Task: estimate the DFT (r2SCAN) result for Ag₈In₃Y (space group P3m1, #156).
Answer: V/N 20.0 Å³ per atom

Q: What does DFT (r2SCAN) give for Rh₄Y₃ (space group R-3, #148)?
A: The nearest-neighbour Y–Rh distance is 2.77 Å and the shortest Rh–Rh distance is 2.89 Å.

Q: What does DFT (r2SCAN) give for Sr2DyRuO6 (space group P21/c) (remark: 4f levels left out)?
A: The energy above the convex hull is 0.0 meV/atom, the crystallographic density Dx is 6.49 g/cc and the net magnetisation without the 4f contribution is 0.00 μB per formula unit.

Q: What does hybrid DFT (HSE06) give for CCr₂LaSi₂ (space group P4/mmm, #123) (-1% uniaxial strain along [001])?
A: The V/N is 14.1 Å³ per atom.

Q: What does r2SCAN+rVV10 give for CaOF (space group C2/m) (+2.4% biaxial strain in the (001) plane) (remark: doubtful)?
A: The directionally averaged hole effective mass (harmonic mean) is 7.614 m_e.

Q: What does r2SCAN+rVV10 give for a tantalum disilicide (0001) (P6₄22)/ditantalum boride (001) (I4/mcm) junction?
A: The work of separation (WoS) is 4.69 J/m^2, the minimum atom–atom distance between film and substrate is 2.11 Å and the ΔΦ (film relative to the substrate) is -0.939 eV.

Task: estimate the DFT (r2SCAN) result for F₁₀Gd₃Rb (space group P6₃mc, #186).
Answer: nearest-neighbour Gd–F distance 2.24 Å and nearest-neighbour Rb–F distance 2.83 Å

Q: What does DFT (r2SCAN) give for BiTiS2 (space group R-3m)?
A: The maximum ρλ over the transport axes is 17.8 ×10⁻¹⁶ Ω m².